Computed values

Q: What does r2SCAN+rVV10 give for BaAg2SnSeS3 in P1, #1?
A: The ΔE_hull is 4 meV per atom, the E_coh per atom is 3.91 eV atom⁻¹, the mass per unit volume is 5.27 g cm⁻³ and the ΔHf (incl. SOC) is -0.909 eV atom⁻¹.

Task: estimate the r2SCAN+rVV10 result for Rb2NaBiAt6 in Fm-3m, #225.
Answer: ΔE_hull 77 meV per atom, mass per unit volume 5.67 g cm⁻³ and ΔHf (incl. SOC) -0.809 eV atom⁻¹

Q: What does r2SCAN+U give for potassium strontium plutonium bromide (KSrPuBr6) in P-31c, #163?
A: The ΔE_hull is 20 meV per atom and the mass per unit volume is 3.96 g cm⁻³.

Task: estimate the r2SCAN+rVV10 result for sodium cerium titanium selenide (Na3Ce2TiSe6) in C2/m, #12.
Answer: ΔE_hull 40 meV per atom, E_coh per atom 4.49 eV atom⁻¹ and mass per unit volume 4.74 g cm⁻³

Task: estimate the r2SCAN+U result for magnesium iron oxide (Mg2Fe7O12) in C2/c, #15.
Answer: ΔE_hull 0.0 meV per atom and mass per unit volume 4.72 g cm⁻³

Task: estimate the r2SCAN+U result for Tl2FeP2O6 in C2/m, #12.
Answer: ΔE_hull 50 meV per atom, mass per unit volume 6.69 g cm⁻³ and ΔHf (incl. SOC) -1.832 eV atom⁻¹

Task: estimate the r2SCAN result for YAsO3 in R3m, #160.
Answer: ΔE_hull 77 meV per atom, E_coh per atom 5.69 eV atom⁻¹ and mass per unit volume 4.05 g cm⁻³

Task: estimate the r2SCAN+rVV10 result for C15H12N4O4 in P-1, #2.
Answer: ΔE_hull 197 meV per atom, E_coh per atom 5.24 eV atom⁻¹ and mass per unit volume 1.63 g cm⁻³

Task: estimate the r2SCAN+U result for CuFe2(PO4)3 in R-3c, #167.
Answer: ΔE_hull 68 meV per atom and mass per unit volume 3.58 g cm⁻³

Task: estimate the r2SCAN+rVV10 result for Na5EuTaAs4 in Cc.
Answer: ΔE_hull 0.0 meV per atom, E_coh per atom 3.37 eV atom⁻¹, mass per unit volume 4.35 g cm⁻³ and ΔHf (incl. SOC) -0.763 eV atom⁻¹

Q: What does r2SCAN+rVV10 give for potassium calcium neodymium chloride (KCaNdCl6) in P-31c, #163 (remark: 4f levels left out)?
A: The ΔE_hull is 60 meV per atom and the mass per unit volume is 2.56 g cm⁻³.

Q: What does r2SCAN+rVV10 give for potassium gadolinium magnesium telluride (KGdMgTe3) in Cmcm, #63?
A: The ΔE_hull is 30 meV per atom, the E_coh per atom is 3.83 eV atom⁻¹, the mass per unit volume is 4.87 g cm⁻³ and the ΔHf (incl. SOC) is -1.398 eV atom⁻¹.

Task: estimate the r2SCAN+rVV10 result for PmHICl in R3m, #160 (remark: 4f levels left out).
Answer: ΔE_hull 9 meV per atom, mass per unit volume 5.23 g cm⁻³ and ΔHf (incl. SOC) -1.757 eV atom⁻¹

Q: What does r2SCAN+rVV10 give for Cs2Ag2PdBr6 in C2/m?
A: The ΔE_hull is 22 meV per atom, the E_coh per atom is 2.96 eV atom⁻¹ and the mass per unit volume is 5.07 g cm⁻³.

Task: estimate the r2SCAN+rVV10 result for C14H14Br4O5 in P-1, #2.
Answer: ΔE_hull 236 meV per atom, E_coh per atom 4.65 eV atom⁻¹ and mass per unit volume 2.31 g cm⁻³

Task: estimate the r2SCAN+rVV10 result for Ba5Sb3F in I4/mcm, #140.
Answer: ΔE_hull 0.0 meV per atom, E_coh per atom 4.08 eV atom⁻¹, mass per unit volume 5.23 g cm⁻³ and ΔHf (incl. SOC) -1.815 eV atom⁻¹

Task: estimate the r2SCAN+rVV10 result for cesium potassium copper antimonide (CsK4CuSb2) in R-3m, #166.
Answer: ΔE_hull 10 meV per atom, E_coh per atom 2.27 eV atom⁻¹, mass per unit volume 3.41 g cm⁻³ and ΔHf (incl. SOC) -0.497 eV atom⁻¹

Q: What does r2SCAN give for GeIrSe in P2_1, #4?
A: The ΔE_hull is 43 meV per atom, the E_coh per atom is 4.97 eV atom⁻¹, the mass per unit volume is 10.55 g cm⁻³ and the ΔHf (incl. SOC) is -0.449 eV atom⁻¹.

Q: What does r2SCAN give for yttrium hafnium oxide (Y2HfO5) in Cmcm, #63?
A: The ΔE_hull is 50 meV per atom, the E_coh per atom is 7.43 eV atom⁻¹, the mass per unit volume is 5.84 g cm⁻³ and the ΔHf (incl. SOC) is -3.823 eV atom⁻¹.

Q: What does r2SCAN+rVV10 give for CsRbAgCl3 in P21/m?
A: The ΔE_hull is 55 meV per atom, the E_coh per atom is 3.17 eV atom⁻¹ and the mass per unit volume is 3.38 g cm⁻³.

Task: estimate the r2SCAN result for potassium palladium chromium oxide (KPdCr2O8) in P-3, #147.
Answer: ΔE_hull 25 meV per atom, E_coh per atom 4.47 eV atom⁻¹ and mass per unit volume 3.67 g cm⁻³

Q: What does r2SCAN+rVV10 give for Cs2LiAsS4 in Fddd, #70?
A: The ΔE_hull is 30 meV per atom, the E_coh per atom is 3.37 eV atom⁻¹ and the mass per unit volume is 3.27 g cm⁻³.

Q: What does r2SCAN give for Ba3PoO6 in P2_1/c, #14?
A: The ΔE_hull is 0.0 meV per atom, the E_coh per atom is 4.80 eV atom⁻¹, the mass per unit volume is 6.59 g cm⁻³ and the ΔHf (incl. SOC) is -2.197 eV atom⁻¹.

Q: What does r2SCAN give for Ac6CmO12 in R-3?
A: The ΔE_hull is 8 meV per atom, the E_coh per atom is 6.46 eV atom⁻¹, the mass per unit volume is 8.62 g cm⁻³, the total magnetic moment is 4 μB per formula unit and the ΔHf (incl. SOC) is -3.378 eV atom⁻¹.

Q: What does r2SCAN+U give for CaCrTi(PO4)3 in R3c, #161?
A: The ΔE_hull is 0.0 meV per atom and the mass per unit volume is 3.09 g cm⁻³.

Task: estimate the r2SCAN+rVV10 result for praseodymium gadolinium chloride (PrGdCl3) in C2/m, #12 (remark: 4f levels left out).
Answer: ΔE_hull 0.0 meV per atom, mass per unit volume 4.83 g cm⁻³ and net magnetisation (Pr-4f moments not included) 0.00 μB per formula unit

Q: What does r2SCAN+rVV10 give for barium indium antimonide (BaInSb) in P3m1, #156?
A: The ΔE_hull is 65 meV per atom, the E_coh per atom is 3.41 eV atom⁻¹, the mass per unit volume is 5.79 g cm⁻³ and the ΔHf (incl. SOC) is -0.853 eV atom⁻¹.

Task: estimate the r2SCAN+rVV10 result for cesium thallium titanium bromide (CsTlTiBr6) in P312, #149.
Answer: ΔE_hull 114 meV per atom, E_coh per atom 3.26 eV atom⁻¹, mass per unit volume 4.03 g cm⁻³ and ΔHf (incl. SOC) -1.355 eV atom⁻¹

Q: What does r2SCAN+rVV10 give for Tl6SCl4 in P4/mnc, #128?
A: The ΔE_hull is 0.0 meV per atom, the E_coh per atom is 3.04 eV atom⁻¹, the mass per unit volume is 7.34 g cm⁻³ and the ΔHf (incl. SOC) is -0.920 eV atom⁻¹.
Measurements on Tl6SCl4 (phase not stated) find a formation enthalpy of -928.1 kJ/mol (298 K, EMF).

Task: estimate the r2SCAN+U result for ordered In0.5Al0.5WO4 in P-3m1, #164.
Answer: ΔE_hull 119 meV per atom and mass per unit volume 5.40 g cm⁻³

Q: What does r2SCAN+U give for lead iron plutonium oxide (Pb2FePuO8) in Cmmm, #65?
A: The ΔE_hull is 86 meV per atom and the mass per unit volume is 8.72 g cm⁻³.

Task: estimate the r2SCAN+U result for rubidium lead neptunium chloride (RbPb2NpCl8) in P2/m, #10.
Answer: ΔE_hull 69 meV per atom and mass per unit volume 4.17 g cm⁻³